Computed values

compound  symmetry  method  ΔH_f [eV atom⁻¹]
Tb(OH)2Cl  P21/m  r2SCAN+rVV10  -2.38
C3H3N7S3  P-1  rev-vdW-DF2  0.23
potassium trimolybdate  C2/c, no. 15  HSE06+D3  -1.99
SrRuAgP  P4/nmm  r²SCAN  -0.71
Ti4CoP (titanium cobalt phosphide)  I422, no. 97  HSE06  -0.57
Cu2Al2O5 (copper aluminum oxide)  P2/c, no. 13  r²SCAN  -2.13
NbFeP (niobium iron phosphide)  F-43m, no. 216  PET-OMat-S+D3(BJ) (machine-learned potential)  -0.72
Ca2La3NpN6 (calcium lanthanum neptunium nitride)  P-1, no. 2  r²SCAN  -1.46
intermetallic TiNbNi2Cu2  P-3m1, no. 164  BEEF-vdW  -0.12
intermetallic YZnGa  P-6m2, no. 187  r²SCAN  -0.64
intermetallic Nb2MoCo  P4/mmm, no. 123  r²SCAN  -0.10
MgNbPd6  P4/mmm  LAK  -0.43
CaAgO2 (calcium silver oxide)  Cmmm, no. 65  r²SCAN  -1.72
intermetallic Li6Mg3Zn  P2_1/m, no. 11  r²SCAN  -0.05
NiTe4O12  P1, no. 1  r2SCAN+U  -1.02
intermetallic CaAgZn4  F-43m, no. 216  r²SCAN  -0.18
CaZn2Sb2 (calcium zinc antimonide)  P-3m1, no. 164  r²SCAN  -0.57
FrK2CrO4 (francium potassium chromium oxide)  I-42m, no. 121  r2SCAN+U  -1.94
BaRu2Si2  Fddd  r²SCAN  -0.72
La2Si2ON4  P2_1, no. 4  GGA-PBEsol  -1.76
Ga3B2Sb5  R3m, no. 160  GGA-PBEsol  0.22
intermetallic MgAuGa  Pnma, no. 62  r²SCAN  -0.44
Rb3KS2 (rubidium potassium sulfide)  P-4m2, no. 115  r2SCAN+rVV10  -1.23
Ba2Pt4Sn3As (barium platinum tin arsenide)  P-4m2, no. 115  r²SCAN  -0.83